Compound & Symmetry & System & Method & Remark & Result \\
\hline
BiSbTe3 & P2/m & - & r²SCAN + SOC & The undoped crystal's own electrons and holes change the coefficient by 10 μV/K or more up to 10¹⁹ per cm³ at 300 K, up to 10²⁰ at 600 K and up to 10²⁰ at 900 K, and the second set's often at heavier doping and lower temperature too. Those values hang on the gap, and on giving electrons and holes the same relaxation time. r2SCAN usually makes a gap too narrow. HSE06 gives these bands a gap of 0.12 eV & Seebeck coefficient S of the undoped material in its most conductive direction at 300 K 53 μV K⁻¹; Seebeck coefficient S of the undoped material in its most conductive direction at 600 K 17 μV K⁻¹; thermopower S at 300 K (undoped, direction of second-highest electrical conductivity) 58 μV K⁻¹; thermopower S at 600 K (undoped, direction of second-highest electrical conductivity) 21 μV K⁻¹ \\
Ti3Ni4As4 & I-42m & - & HSE06 & - & calculated direct band gap 1.31 eV; calculated Eg (with SOC) 1.07 eV \\
HfZr3Sn2N2 & P3m1 & - & r2SCAN & - & reflectance trough wavelength 650 nm; reflectance R(λ_dip) 50 % \\
YNi2Tl & Pmma & - & r2SCAN & - & zz component of the Y electric-field-gradient tensor in its principal axis system 3.39 ×10²¹ V/m²; EFG asymmetry parameter η at the Y site 0.01; zz component of the Tl electric-field-gradient tensor in its principal axis system 14.8 ×10²¹ V/m²; EFG asymmetry parameter η at the Tl site 0.05 \\
LiNbF6 & R-3 & conduction-band electrons & r²SCAN + SOC & The electrons are so heavy that they may hop rather than move in bands, which the calculation assumes & Seebeck coefficient α for a doping density of 1e+18/cm³ at 600 K -901 μV K⁻¹; Seebeck coefficient α for a doping density of 1e+19/cm³ at 600 K -703 μV K⁻¹; Seebeck coefficient α for a doping density of 1e+20/cm³ at 600 K -504 μV K⁻¹; Seebeck coefficient α for a doping density of 1e+21/cm³ at 600 K -305 μV K⁻¹ \\
Hf3FeRh2 & P4/mmm & - & MS2 & doubtful: it includes the strain energy of another functional's geometry & formation energy per atom -0.70 eV atom⁻¹ \\
MgPd14In & P4/mmm & - & r2SCAN & - & unscreened plasma energy of the conduction electrons 4.74 eV; lowest unscreened intraband plasma energy over electric-field directions 4.20 eV; plasmonic quality factor −ε1/ε2 at 633 nm 0.68; total solar absorptance of an opaque surface 29 %; T_vis of a 10 nm film 25 %; hyperbolic bandwidth 0.00 eV \\
MgCd3Se4 & C2/m & uniaxial ε_[100] = +3%, ε⊥ = 0 & HSE06 & - & average nearest-neighbour interatomic distance 2.816 Å; minimum distance from Cd to its nearest neighbors 2.831 Å; largest Cd–ligand distance in the first coordination shell 2.882 Å \\
Fe2Ga3 & P-3m1 & - & r2SCAN & - & unscreened plasma energy of the conduction electrons 3.82 eV; lowest unscreened intraband plasma energy over electric-field directions 3.48 eV; lowest plasmon frequency 15.01 eV; total solar absorptance of an opaque surface 47 %; T_vis of a 10 nm film 25 %; hyperbolic bandwidth 0.00 eV \\
Sc3BiAsO & P21/m & - & r2SCAN & - & ρ × λ (worst axis) 63.1 ×10⁻¹⁶ Ω m² \\
LaHfCu10 & Pmmm & - & r2SCAN & - & zz component of the La electric-field-gradient tensor in its principal axis system 10.9 ×10²¹ V/m²; EFG asymmetry parameter η at the La site 0.19; unsigned quadrupole coupling constant (QCC) of La 54.4 MHz; highest-frequency La NQR line 11.6 MHz; zz component of the Hf electric-field-gradient tensor in its principal axis system 17.3 ×10²¹ V/m²; EFG asymmetry parameter η at the Hf site 0.38 \\
Cs2WS4 & Pnma & - & r²SCAN+rVV10 & - & formation energy per atom -1.22 eV atom⁻¹ \\